Computed values

## BaS3 (P-421m)
LDA results
cell volume V: 183.7 Å³
number of atoms in the cell: 8

## Zr2N (P-3m1)
rev-vdW-DF2 results
cell volume V: 48.58 Å³
number of atoms in the cell: 3

## ReFeCoNi (Pmmm)
PBE results
remark: not the ground state
cell volume V (Z = 1): 46.19 Å³
volume per atom: 11.55 Å³

## Ba (Fm-3m)
PET-OMAD-S (machine-learned potential) results
cell volume V (4 atoms): 234.5 Å³

## HfIrAl (Pnma)
r²SCAN results
cell volume V (12 atoms): 204.2 Å³

## ZnSnO2 (P4mm)
PBE+D3(BJ) results
cell volume V (4 atoms): 67.09 Å³

## Gd3SnO (Pm-3m)
r²SCAN results
cell volume V (5 atoms): 113.1 Å³

## LiFeSi2O6 pyroxene (C2/c)
r2SCAN+U results
cell volume V: 419.2 Å³
number of formula units Z: 4
volume per atom: 10.48 Å³

## CdI2-type PtSe2
LDA results
cell volume V: 57.76 Å³
number of formula units Z: 1
volume per atom: 19.25 Å³

## KHI2 (I4/mcm)
PBEsol results
cell volume V: 534.2 Å³
number of formula units Z: 4
volume per atom: 33.39 Å³

## NiRu4 (I4/mmm)
PBEsol results
cell volume V: 128.6 Å³
number of formula units Z: 2

## Nd2FeRhO6 (P4/mmm)
PBEsol results
cell volume V: 113.9 Å³
number of atoms in the cell: 10
volume per atom: 11.39 Å³

## TlSn2SbO8 (Immm)
r2SCAN+rVV10 results
cell volume V (24 atoms): 298.1 Å³

## Mo2C (Pbcn)
MACE-MPA-0 (machine-learned potential) results
cell volume V: 148.7 Å³
number of formula units Z: 4

## Co3Ni5 (P4/mmm)
EAM (force field) results
cell volume V: 87.94 Å³
number of atoms in the cell: 8

## Ca2Cu17 (R-3m)
r²SCAN results
cell volume V (hexagonal axes, 57 atoms): 770.6 Å³

## Fe2SeTe (P-6m2)
PBEsol results
cell volume V (4 atoms): 64.32 Å³

## Ti3Ni2B6 (Cmmm)
r²SCAN results
cell volume V: 200.0 Å³
number of formula units Z: 2

## LuFe2Ge2 (I4/mmm)
r²SCAN results
cell volume V (Z = 2): 161.4 Å³
volume per atom: 16.14 Å³

## Y3Sc2Al5B20 (Cmmm)
r²SCAN results
cell volume V: 1183 Å³
number of formula units Z: 4

## FeRh2Cd (Fm-3m)
r²SCAN results
cell volume V (Z = 4): 236.3 Å³

## MoSi2-type FeAl2 (I4/mmm)
r²SCAN results
cell volume V (6 atoms): 75.90 Å³

## Pd3Cu (P4/mmm)
HISS results
cell volume V: 57.06 Å³
number of formula units Z: 1

## TaRu2P (Pnma)
r²SCAN results
cell volume V (Z = 4): 224.3 Å³